First-principles data

Task: estimate the r2SCAN+U result for NiAlIrO6 [P-31c, no. 163].
Answer: asymmetry parameter η of the Ni EFG tensor 0.00 and asymmetry parameter η of the Al EFG tensor 0.00

Task: estimate the r2SCAN+rVV10 result for Ag6IrCl12 [R-3, no. 148].
Answer: asymmetry parameter η of the Ag EFG tensor 0.69

Q: What does r2SCAN give for CrPt8Ga2 [C2/m, no. 12]?
A: The asymmetry parameter η of the Cr EFG tensor is 0.48, the gallium electric field gradient (Vzz) is -5.51 ×10²¹ V/m² and the asymmetry parameter η of the Ga EFG tensor is 0.45.

Task: estimate the r2SCAN result for BaAu2Sn4 [P42/mnm].
Answer: asymmetry parameter η of the Ba EFG tensor 0.96, modulus of the barium nuclear quadrupole coupling e²Qq/h 6.11 MHz, highest ν_NQR(Ba) 3.49 MHz, tin electric field gradient (Vzz) -9.68 ×10²¹ V/m² and asymmetry parameter η of the Sn EFG tensor 0.35

Task: estimate the r2SCAN result for Sc2Mg2Ni [I4/mmm, no. 139].
Answer: asymmetry parameter η of the Ni EFG tensor 0.00, modulus of the nickel nuclear quadrupole coupling e²Qq/h 2.15 MHz and highest ν_NQR(Ni) 1.07 MHz

Q: What does r2SCAN give for VMn2CoIr2Ga2 [P-4m2, no. 115]?
A: The asymmetry parameter η of the V EFG tensor is 0.00, the manganese electric field gradient (Vzz) is -0.44 ×10²¹ V/m² and the asymmetry parameter η of the Mn EFG tensor is 0.94.

Task: estimate the r2SCAN+U result for CeMn3Cr4O12 [Im-3, no. 204].
Answer: asymmetry parameter η of the Cr EFG tensor 0.00, modulus of the chromium nuclear quadrupole coupling e²Qq/h 2.77 MHz, highest ν_NQR(Cr) 1.38 MHz, oxygen electric field gradient (Vzz) -5.88 ×10²¹ V/m², asymmetry parameter η of the O EFG tensor 0.03 and modulus of the oxygen nuclear quadrupole coupling e²Qq/h 3.64 MHz

Q: What does r2SCAN+rVV10 give for HgB2F6 [C2/c, no. 15]?
A: The asymmetry parameter η of the B EFG tensor is 0.07.

Q: What does r2SCAN give for Li2Sc2PdPtAl2 [P-4m2, no. 115]?
A: The asymmetry parameter η of the Sc EFG tensor is 1, the modulus of the scandium nuclear quadrupole coupling e²Qq/h is 4.24 MHz, the highest ν_NQR(Sc) is 0.810 MHz, the palladium electric field gradient (Vzz) is -1.31 ×10²¹ V/m² and the asymmetry parameter η of the Pd EFG tensor is 0.00.

Q: What does r2SCAN give for SrMgGe [P4/nmm, no. 129]?
A: The asymmetry parameter η of the Ge EFG tensor is 0.00, the modulus of the germanium nuclear quadrupole coupling e²Qq/h is 17.0 MHz and the highest ν_NQR(Ge) is 2.83 MHz.

Q: What does r2SCAN give for Sr2CaPdPt6B2 [R-3m, no. 166]?
A: The asymmetry parameter η of the B EFG tensor is 0.00.

Q: What does r2SCAN give for Y4HfIr5 [P4/mmm, no. 123]?
A: The asymmetry parameter η of the Hf EFG tensor is 0.00.